{"compound": "YIrZn", "space_group": "Cmcm", "method": "PBEsol", "volume of the conventional unit cell (12 atoms) [Å³]": 220.8}
{"compound": "Y₂As", "space_group": "P4/nmm", "method": "PET-MAD-S 1.6 (machine-learned potential)", "volume of the conventional unit cell [Å³]": 150.5, "number of formula units Z": 2}
{"compound": "KNb7Bi2", "space_group": "P4/nmm", "method": "r2SCAN+rVV10", "volume of the conventional unit cell [Å³]": 510.6, "number of formula units Z": 2, "volume per atom [Å³]": 25.53}
{"compound": "MnCo₂Al₄", "space_group": "I4/mmm", "method": "r²SCAN", "volume of the conventional unit cell [Å³]": 176.8, "number of formula units Z": 2}
{"compound": "NbAu", "space_group": "P4/mmm", "method": "MS2", "volume of the conventional unit cell (Z = 1) [Å³]": 34.27}
{"compound": "Co₃Cu₂Pd₂Ni", "space_group": "P4̄m2", "method": "PBEsol", "volume of the conventional unit cell [Å³]": 94.39, "number of formula units Z": 1}
{"compound": "Mg3MnSn2Br18", "space_group": "P-1", "method": "r²SCAN", "volume of the conventional unit cell [Å³]": 671.7, "number of formula units Z": 1}
{"compound": "ordered Zr₀.₇₅Ti₀.₂₅O₂", "space_group": "Amm2", "method": "rigid-ion Morse (force field)", "remark": "doubtful", "volume of the conventional unit cell (24 atoms) [Å³]": 258.8}
{"compound": "ordered Mg₀.₂₅Zn₀.₇₅Au", "space_group": "P4/mmm", "method": "r²SCAN", "volume of the conventional unit cell (8 atoms) [Å³]": 128.4}
{"compound": "AlSiS", "space_group": "R-3m", "method": "r2SCAN+rVV10", "volume of the conventional unit cell (hexagonal axes, 18 atoms) [Å³]": 384.4, "volume per atom [Å³]": 21.36}
{"compound": "RuPt", "space_group": "Pmma", "method": "HSE06", "volume of the conventional unit cell (Z = 2) [Å³]": 56.73}
{"compound": "Hg₂Zn₃SeTe₄", "space_group": "Imm2", "method": "LDA", "volume of the conventional unit cell [Å³]": 569.5, "number of formula units Z": 2}